LiNpSbS$_{4}$ (Imma) | r2SCAN+rVV10 | unit-cell volume: 695.5 Å³ | number of formula units Z: 4
Ca$_{2}$Ir$_{4}$ZnSi$_{3}$ (P$\bar{4}$m2) | PBEsol | unit-cell volume (Z = 1): 166.8 Å³
orthorhombic La2CoO4 (Cmce) | r2SCAN+U+rVV10 | unit-cell volume (28 atoms): 385.3 Å³
GaAl$_{5}$P$_{3}$As$_{3}$ (P3m1) | r²SCAN | unit-cell volume (12 atoms): 259.9 Å³
La$_{2}$Re$_{3}$B$_{7}$ (Pcca) | r²SCAN | unit-cell volume: 607.2 Å³ | number of formula units Z: 4
orthorhombic SrHfO$_{3}$ (Pnma) | r²SCAN | unit-cell volume (20 atoms): 273.0 Å³
CaLa$_{2}$Ga$_{3}$ (P4/mmm) | BEEF-vdW | unit-cell volume (Z = 1): 160.0 Å³ | volume per atom: 26.66 Å³
Ge4AsP3 (I4mm) | HSEsol | unit-cell volume: 285.6 Å³ | number of formula units Z: 2
Au$_{7}$Cu (Fm$\bar{3}$m) | LDA | unit-cell volume (Z = 4): 514.6 Å³
ordered Cu$_{4}$Sn$_{0.5}$Si$_{0.5}$ (P4/m) | optPBE-vdW | unit-cell volume (10 atoms): 132.9 Å³
hexagonal WN (P$\bar{6}$m2) | AM05 | unit-cell volume: 20.10 Å³ | number of formula units Z: 1 | volume per atom: 10.05 Å³
MgHgZn$_{2}$Te$_{4}$ (R3m) | HSE06 | unit-cell volume (hexagonal axes): 761.5 Å³ | number of atoms in the cell: 24